Calculated properties

With GGA-PBEsol, we obtain for AgCu₂ in P4/nmm, no. 129 a calculated bandgap energy of 0.0 eV.

With HSE, we obtain for lead telluride in P6₃/mmc, no. 194 (-1% uniaxial strain along [0001]) a calculated bandgap energy of 0.3 eV. Experimentally, unstrained PbTe (cubic, Fm-3m) has a band gap of 0.31 eV (298 K).

With r²SCAN, we obtain for Nb₂Ba₂O₇ in C2/m, no. 12 a calculated bandgap energy of 4.8 eV.

With HSE06+D3, we obtain for AlYCl₆ in C2, no. 5 (-1% biaxial strain in the (001) plane) a calculated bandgap energy of 6.0 eV.